| compound | symmetry | method | remark | result |
|---|---|---|---|---|
| monoclinic Rb3Mn2Sb2F13 | C2/m | r2SCAN+U | - | magnetic moment per formula unit 0.00 μB |
| TlAu2Te2 | I4/mmm | r2SCAN | - | net moment 0.00 μB/formula unit |
| orthorhombic Pb4O3Br2 | Ccce | HSE06+D3 | - | net magnetic moment 0.00 μB/formula unit |
| cubic CsBa2Tl | Fm-3m | r2SCAN | - | net magnetic moment 0.00 μB per formula unit |
| orthorhombic Sr2AuGaSi2 | Imm2 | PBE | - | net magnetic moment 0.00 μB/formula unit |
| tetragonal PrIn2Bi | P4/mmm | r2SCAN | 4f moments left out | total spin moment 0.00 μB/formula unit |
| Sr2Sb2Te3 | R-3m | rev-vdW-DF2 | - | total spin moment 0.00 μB/formula unit |
| triclinic SrCoRhO6 | P1 | r2SCAN+U | - | total magnetic moment 0.00 μB per formula unit |
| rhombohedral K2Mn5F12 | R-3 | r2SCAN+U | - | magnetic moment 5.00 μB per formula unit |
| FeVO4 | I41md | r2SCAN+U | - | total spin moment 0.00 μB per formula unit |
| tetragonal Cs2HgTe2 | I4/mmm | r2SCAN+rVV10 | - | total spin moment 0.00 μB per formula unit |
| NaGa3O5 | C2/m | r2SCAN | - | total moment μ_tot 0.00 μB per formula unit |
| hexagonal Fe3Sn | P6_3/mmc | HISS | - | total spin moment 8.46 μB per formula unit |
| rhombohedral CrPtS2 | R-3m | r2SCAN | doubtful: it relaxed to a cell whose proportions differ from the given one's by over 8%; another spin order may be lower | net magnetic moment 2.80 μB per formula unit |
| monoclinic Na3Bi2NpS6 | C2/m | r2SCAN | - | net moment per formula unit 0.00 μB |
| tetragonal MnPt5As | P4/mmm | HSE06 | - | total magnetic moment 4.87 μB/formula unit |
| monoclinic Cs2WO3(TeO3) | P2_1/m | HSE06 | - | total spin moment 0.00 μB per formula unit |
| tetragonal TiFe2In | P4/mmm | PBEsol+SOC | - | magnetic moment 1.05 μB/formula unit |
| tetragonal BeAs | I-4m2 | r2SCAN | - | net moment per formula unit 0.00 μB |
| orthorhombic Nb3Co4B7 | Cmcm | r2SCAN | the magnetic order is undecided | net moment per formula unit 1.31 μB |
| orthorhombic RaSi6N8 | Imm2 | r2SCAN | - | total magnetic moment per formula unit 0.00 μB |
| orthorhombic CuRhSnS4 | Imma | HSE06 | - | magnetic moment 0.00 μB/formula unit |
| tetragonal Cs2Ir2Cu4P5 | I4/mmm | PBEsol | - | total moment μ_tot 0.00 μB per formula unit |
| hexagonal Hf2TaWC4 | P6_3/mmc | r2SCAN | - | total spin moment 0.00 μB per formula unit |